{"compound": "triclinic MoOCl4 (molybdenum oxytetrachloride)", "space_group": "P-1", "method": "r²SCAN+rVV10", "quadrupole coupling size (O) [MHz]": 1.78, "highest NQR line (O) [MHz]": 0.514}
{"compound": "CaLaNiPd", "space_group": "Amm2", "method": "r2SCAN", "quadrupole coupling size (La) [MHz]": 10.2, "highest NQR line (La) [MHz]": 2.15, "field gradient Vzz (Ni) [×10²¹ V/m²]": 4.34, "field gradient's asymmetry (Ni)": 0.97, "quadrupole coupling size (Ni) [MHz]": 17.0, "highest NQR line (Ni) [MHz]": 9.74}
{"compound": "tetragonal CaNiPN", "space_group": "P4/nmm", "method": "r2SCAN", "quadrupole coupling size (Ni) [MHz]": 5.84, "highest NQR line (Ni) [MHz]": 2.92, "field gradient Vzz (P) [×10²¹ V/m²]": -0.69, "field gradient's asymmetry (P)": 0.00, "field gradient Vzz (N) [×10²¹ V/m²]": 1.84, "field gradient's asymmetry (N)": 0.00}
{"compound": "tetragonal GaMoO4", "space_group": "I41md", "method": "r²SCAN+U", "quadrupole coupling size (Mo) [MHz]": 3.09, "highest NQR line (Mo) [MHz]": 0.909}
{"compound": "orthorhombic HfNi5B2", "space_group": "Immm", "method": "r2SCAN", "quadrupole coupling size (B) [MHz]": 0.532, "highest NQR line (B) [MHz]": 0.272}
{"compound": "monoclinic LiBaInBr4", "space_group": "P21/m", "method": "r²SCAN+rVV10", "quadrupole coupling size (Ba) [MHz]": 43.4, "highest NQR line (Ba) [MHz]": 22.2, "field gradient Vzz (In) [×10²¹ V/m²]": 3.56, "field gradient's asymmetry (In)": 0.41, "quadrupole coupling size (In) [MHz]": 66.4, "highest NQR line (In) [MHz]": 10.9}
{"compound": "Ti2Ni2Sn", "space_group": "P4/mbm", "method": "r2SCAN", "quadrupole coupling size (Ni) [MHz]": 11.3, "highest NQR line (Ni) [MHz]": 5.66, "field gradient Vzz (Sn) [×10²¹ V/m²]": 11.7, "field gradient's asymmetry (Sn)": 0.00}
{"compound": "hexagonal Zr3PdPt2Al3", "space_group": "P-62m", "method": "r2SCAN", "quadrupole coupling size (Pd) [MHz]": 120, "highest NQR line (Pd) [MHz]": 36.1, "field gradient Vzz (Al) [×10²¹ V/m²]": 0.71, "field gradient's asymmetry (Al)": 0.68, "quadrupole coupling size (Al) [MHz]": 2.51, "highest NQR line (Al) [MHz]": 0.701}
{"compound": "monoclinic Rb2NpCl4F2", "space_group": "C2/m", "method": "r²SCAN+U", "quadrupole coupling size (Cl) [MHz]": 9.53, "highest NQR line (Cl) [MHz]": 5.03, "field gradient Vzz (F) [×10²¹ V/m²]": 3.66, "field gradient's asymmetry (F)": 0.33}
{"compound": "rhombohedral Sc2MgS", "space_group": "R-3m", "method": "r2SCAN", "quadrupole coupling size (Mg) [MHz]": 8.70, "highest NQR line (Mg) [MHz]": 2.61, "field gradient Vzz (S) [×10²¹ V/m²]": 0.80, "field gradient's asymmetry (S)": 0.00, "quadrupole coupling size (S) [MHz]": 1.35, "highest NQR line (S) [MHz]": 0.674}
{"compound": "NbV2Ga", "space_group": "P4/mmm", "method": "r2SCAN", "quadrupole coupling size (V) [MHz]": 4.78, "highest NQR line (V) [MHz]": 0.975, "field gradient Vzz (Ga) [×10²¹ V/m²]": 4.37, "field gradient's asymmetry (Ga)": 0.00, "quadrupole coupling size (Ga) [MHz]": 18.1, "highest NQR line (Ga) [MHz]": 9.03}
{"compound": "monoclinic KCuHgS2", "space_group": "P2/c", "method": "r²SCAN+rVV10", "quadrupole coupling size (Cu) [MHz]": 57.2, "highest NQR line (Cu) [MHz]": 28.6, "field gradient Vzz (S) [×10²¹ V/m²]": 4.81, "field gradient's asymmetry (S)": 0.80, "quadrupole coupling size (S) [MHz]": 8.08, "highest NQR line (S) [MHz]": 4.45}
{"compound": "triclinic Cs2Th(SH)2S2", "space_group": "P-1", "method": "r²SCAN+rVV10", "quadrupole coupling size (Th) [MHz]": 1709, "highest NQR line (Th) [MHz]": 475, "field gradient Vzz (H) [×10²¹ V/m²]": 2.17, "field gradient's asymmetry (H)": 0.04, "quadrupole coupling size (H) [MHz]": 0.150, "highest NQR line (H) [MHz]": 0.114}
{"compound": "BaGeWO6", "space_group": "P-31c", "method": "r2SCAN", "quadrupole coupling size (Ge) [MHz]": 6.59, "highest NQR line (Ge) [MHz]": 1.10, "field gradient Vzz (W) [×10²¹ V/m²]": 3.04, "field gradient's asymmetry (W)": 0.00, "field gradient Vzz (O) [×10²¹ V/m²]": 4.30, "field gradient's asymmetry (O)": 0.36}
{"compound": "monoclinic Ti3VMo", "space_group": "P21/m", "method": "r2SCAN", "quadrupole coupling size (Mo) [MHz]": 0.565, "highest NQR line (Mo) [MHz]": 0.164}
{"compound": "monoclinic LaV(PO4)2", "space_group": "C2", "method": "r²SCAN+U", "quadrupole coupling size (V) [MHz]": 9.87, "highest NQR line (V) [MHz]": 2.07, "field gradient Vzz (P) [×10²¹ V/m²]": -1.20, "field gradient's asymmetry (P)": 0.78}
{"compound": "orthorhombic SrVO3", "space_group": "Cmcm", "method": "r²SCAN+U", "quadrupole coupling size (V) [MHz]": 11.1, "highest NQR line (V) [MHz]": 2.37}
{"compound": "orthorhombic TaNb2MoCo2", "space_group": "Fmm2", "method": "r2SCAN", "quadrupole coupling size (Nb) [MHz]": 46.8, "highest NQR line (Nb) [MHz]": 7.50, "field gradient Vzz (Mo) [×10²¹ V/m²]": -1.24, "field gradient's asymmetry (Mo)": 0.80, "quadrupole coupling size (Mo) [MHz]": 0.657, "highest NQR line (Mo) [MHz]": 0.180}
{"compound": "C8H2Cu2N12O", "space_group": "C2/c", "method": "r²SCAN+rVV10", "quadrupole coupling size (H) [MHz]": 0.265, "highest NQR line (H) [MHz]": 0.205}
{"compound": "tetragonal BaPdCuSn2", "space_group": "I-4m2", "method": "r2SCAN", "quadrupole coupling size (Pd) [MHz]": 37.3, "highest NQR line (Pd) [MHz]": 11.2, "field gradient Vzz (Cu) [×10²¹ V/m²]": 0.35, "field gradient's asymmetry (Cu)": 0.00, "quadrupole coupling size (Cu) [MHz]": 1.87, "highest NQR line (Cu) [MHz]": 0.933}
{"compound": "rhombohedral SrRh(BO3)2", "space_group": "R-3", "method": "r2SCAN", "quadrupole coupling size (O) [MHz]": 5.28, "highest NQR line (O) [MHz]": 1.46}
{"compound": "monoclinic Rb2NaNpBr6", "space_group": "P21/c", "method": "r²SCAN+U", "quadrupole coupling size (Na) [MHz]": 0.358, "highest NQR line (Na) [MHz]": 0.206}
{"compound": "monoclinic CsBaCrO4", "space_group": "P21/m", "method": "r²SCAN+U", "quadrupole coupling size (Ba) [MHz]": 36.3, "highest NQR line (Ba) [MHz]": 19.1, "field gradient Vzz (Cr) [×10²¹ V/m²]": 8.06, "field gradient's asymmetry (Cr)": 0.05, "quadrupole coupling size (Cr) [MHz]": 29.2, "highest NQR line (Cr) [MHz]": 14.6}
{"compound": "Cu2InSi", "space_group": "P21/m", "method": "r2SCAN", "quadrupole coupling size (In) [MHz]": 78.0, "highest NQR line (In) [MHz]": 13.0, "field gradient Vzz (Si) [×10²¹ V/m²]": -4.27, "field gradient's asymmetry (Si)": 0.43}
{"compound": "tetragonal V2ReRu", "space_group": "P4/mmm", "method": "r2SCAN", "quadrupole coupling size (Re) [MHz]": 261, "highest NQR line (Re) [MHz]": 78.3, "field gradient Vzz (Ru) [×10²¹ V/m²]": -1.74, "field gradient's asymmetry (Ru)": 0.00, "quadrupole coupling size (Ru) [MHz]": 19.4, "highest NQR line (Ru) [MHz]": 5.82}
{"compound": "Ba8BiSb3I4", "space_group": "R-3m", "method": "r²SCAN+rVV10", "quadrupole coupling size (Sb) [MHz]": 67.8, "highest NQR line (Sb) [MHz]": 20.3}
{"compound": "monoclinic TlCd2InCl8", "space_group": "C2/m", "method": "r²SCAN+rVV10", "quadrupole coupling size (In) [MHz]": 62.4, "highest NQR line (In) [MHz]": 10.4}
{"compound": "orthorhombic CsH (cesium hydride)", "space_group": "Cmcm", "method": "r²SCAN+rVV10", "quadrupole coupling size (H) [MHz]": 0.0010, "highest NQR line (H) [MHz]": 0.0009}
{"compound": "monoclinic CsKFe2I8", "space_group": "C2/m", "method": "r²SCAN+U+rVV10", "quadrupole coupling size (K) [MHz]": 2.46, "highest NQR line (K) [MHz]": 1.34, "field gradient Vzz (Fe) [×10²¹ V/m²]": -1.32, "field gradient's asymmetry (Fe)": 0.78}
{"compound": "triclinic Cd3Bi2Br2", "space_group": "P-1", "method": "r²SCAN+rVV10", "quadrupole coupling size (Br) [MHz]": 143, "highest NQR line (Br) [MHz]": 73.9}
{"compound": "monoclinic Li3Mg2SbS6", "space_group": "C2/m", "method": "r2SCAN", "quadrupole coupling size (Sb) [MHz]": 10.2, "highest NQR line (Sb) [MHz]": 3.01}
{"compound": "hexagonal Ta2Co3Si", "space_group": "P63/mmc", "method": "r2SCAN", "quadrupole coupling size (Co) [MHz]": 13.1, "highest NQR line (Co) [MHz]": 2.58, "field gradient Vzz (Si) [×10²¹ V/m²]": -2.05, "field gradient's asymmetry (Si)": 0.00}